Computed values

- La6O8(O2) (P-1, No. 2): r²SCAN volume of the conventional unit cell (Z = 1) 262.2 Å³, volume per atom 16.39 Å³